Computed values

r2SCAN meta-GGA predicts that orthorhombic scandium sesquiselenide (Sc2Se3) (Immm, No. 71) has an energy above hull of 27 meV/atom, a cohesive energy of 5.07 eV/atom and a density of 4.43 g/cm³. As measured, Sc2Se3 (Fddd) has a cohesive energy of 4.91 eV per atom (heats of formation). As measured, Sc2Se3 (Sc2S3 type, orthorhombic, Fddd) has a density of 4.55 g/cm³ (298 K).

r2SCAN+rVV10 gives tetragonal Cs10O3I4 (I4/mmm, No. 139) an energy above hull of 56 meV/atom, a cohesive energy of 2.79 eV/atom, a density of 4.44 g/cm³ and a formation energy with spin-orbit coupling of -1.478 eV/atom.

r2SCAN+rVV10 gives monoclinic Ge4SiS6 (Cc, No. 9) an energy above hull of 123 meV/atom, a cohesive energy of 3.89 eV/atom and a density of 3.26 g/cm³.

r2SCAN+U+rVV10 predicts that rhombohedral CaMn3Br8 (R-3m, No. 166) has an energy above hull of 12 meV/atom and a density of 4.14 g/cm³.

r2SCAN+rVV10 predicts that monoclinic Na2Al2Te3S (C2, No. 5) has an energy above hull of 17 meV/atom, a cohesive energy of 3.49 eV/atom, a density of 3.59 g/cm³ and a formation energy with spin-orbit coupling of -0.940 eV/atom.

r2SCAN+U predicts that rhombohedral cobalt sesquioxide (Co2O3) (R-3c, No. 167) has an energy above hull of 44 meV/atom and a density of 6.49 g/cm³. Experimentally, Co2O3 (phase not stated) has a density of 5.18 g/cm³ (288 to 298 K).

r2SCAN+rVV10 predicts that monoclinic Cu3(TeO3)2F2 (C2/m, No. 12) has an energy above hull of 88 meV/atom, a cohesive energy of 3.92 eV/atom, a density of 5.16 g/cm³ and a formation energy with spin-orbit coupling of -1.118 eV/atom.

r2SCAN+U gives triclinic K2RhPu3O12 (P1, No. 1) an energy above hull of 166 meV/atom and a density of 5.84 g/cm³.

r2SCAN+U predicts that monoclinic Sm2MnTiO6 (P21/c, No. 14) (remark: 4f levels left out) has an energy above hull of 0.0 meV/atom, a density of 6.82 g/cm³ and a net moment without 4f moments of 0.00 μB per formula unit.

r2SCAN+U predicts that cubic NiThF6 (Fm-3m, No. 225) has an energy above hull of 101 meV/atom, a density of 4.43 g/cm³ and a formation energy with spin-orbit coupling of -3.549 eV/atom.

r2SCAN meta-GGA gives LiDyZrS4 (Imma) (remark: 4f levels left out) an energy above hull of 4 meV/atom and a density of 3.97 g/cm³.

r2SCAN+rVV10 predicts that monoclinic C12H8Ag2FeN8 (C2/c, No. 15) has an energy above hull of 286 meV/atom, a cohesive energy of 5.06 eV/atom and a density of 2.56 g/cm³.

r2SCAN+rVV10 gives monoclinic CsSb2 (C2/m, No. 12) an energy above hull of 39 meV/atom, a cohesive energy of 2.53 eV/atom, a density of 5.25 g/cm³ and a formation energy with spin-orbit coupling of -0.413 eV/atom.

r2SCAN meta-GGA gives monoclinic Ba2NpTaO6 (C2/m, No. 12) an energy above hull of 2 meV/atom, a cohesive energy of 6.65 eV/atom, a density of 8.28 g/cm³ and a formation energy with spin-orbit coupling of -3.287 eV/atom.

r2SCAN meta-GGA predicts that tetragonal BaSrAg2Se2F2 (P4mm, No. 99) has an energy above hull of 7 meV/atom, a cohesive energy of 4.31 eV/atom and a density of 6.19 g/cm³.

r2SCAN+rVV10 gives monoclinic Tl3InSb2Se6 (C2/m, No. 12) an energy above hull of 13 meV/atom, a cohesive energy of 3.09 eV/atom, a density of 7.21 g/cm³ and a formation energy with spin-orbit coupling of -0.431 eV/atom.

r2SCAN+U predicts that monoclinic FeInAlF6 (C2, No. 5) has an energy above hull of 55 meV/atom and a density of 3.65 g/cm³.

r2SCAN+rVV10 gives monoclinic SnI2O6F2 (P21, No. 4) an energy above hull of 0.0 meV/atom, a cohesive energy of 3.39 eV/atom, a density of 5.28 g/cm³ and a formation energy with spin-orbit coupling of -1.084 eV/atom.

r2SCAN+rVV10 gives monoclinic Tl3AcNp2Te6 (C2/m, No. 12) an energy above hull of 11 meV/atom, a cohesive energy of 4.10 eV/atom and a density of 7.76 g/cm³.

r2SCAN+rVV10 predicts that LiCrP2Se6 (C2) has an energy above hull of 0.0 meV/atom, a cohesive energy of 3.44 eV/atom and a density of 4.34 g/cm³.

r2SCAN meta-GGA predicts that cubic Li4Ga3Si3O12Cl (P-43n, No. 218) has an energy above hull of 5 meV/atom, a cohesive energy of 5.34 eV/atom and a density of 2.97 g/cm³.

r2SCAN meta-GGA gives monoclinic SrCa6Ag2 (C2/m, No. 12) an energy above hull of 17 meV/atom, a cohesive energy of 2.37 eV/atom and a density of 2.74 g/cm³.

r2SCAN meta-GGA predicts that triclinic Fe3Ga2Si3 (P-1, No. 2) has an energy above hull of 68 meV/atom, a cohesive energy of 4.36 eV/atom and a density of 6.67 g/cm³.

r2SCAN meta-GGA predicts that orthorhombic CdZn3O4 (Pmn21, No. 31) has an energy above hull of 25 meV/atom, a cohesive energy of 3.62 eV/atom and a density of 6.05 g/cm³.

r2SCAN meta-GGA gives tetragonal AgBiF4 (I41/amd, No. 141) an energy above hull of 17 meV/atom, a cohesive energy of 3.56 eV/atom, a density of 7.18 g/cm³ and a formation energy with spin-orbit coupling of -2.016 eV/atom.

r2SCAN+U gives monoclinic Sr2YMoO6 (C2/m, No. 12) an energy above hull of 0.0 meV/atom and a density of 5.42 g/cm³.

r2SCAN+U+rVV10 predicts that trigonal TlCeVCl6 (P-31c, No. 163) has an energy above hull of 75 meV/atom and a density of 3.71 g/cm³.

r2SCAN+rVV10 gives trigonal CdAt (P-3m1, No. 164) an energy above hull of 56 meV/atom, a density of 6.76 g/cm³ and a formation energy with spin-orbit coupling of -0.254 eV/atom.

r2SCAN meta-GGA predicts that monoclinic CdZn2O3 (Cc, No. 9) has an energy above hull of 47 meV/atom, a cohesive energy of 3.55 eV/atom and a density of 6.15 g/cm³.

r2SCAN meta-GGA predicts that monoclinic NbAsO4 (P21, No. 4) has an energy above hull of 40 meV/atom, a cohesive energy of 5.62 eV/atom and a density of 3.87 g/cm³.

r2SCAN+rVV10 predicts that tetragonal GdBiOSe2 (P4/nmm, No. 129) has an energy above hull of 40 meV/atom, a cohesive energy of 4.89 eV/atom, a density of 7.60 g/cm³ and a formation energy with spin-orbit coupling of -1.826 eV/atom.

r2SCAN meta-GGA gives monoclinic Sr2ZnUO6 (P21/c, No. 14) an energy above hull of 35 meV/atom, a cohesive energy of 5.77 eV/atom, a density of 6.89 g/cm³ and a formation energy with spin-orbit coupling of -3.040 eV/atom.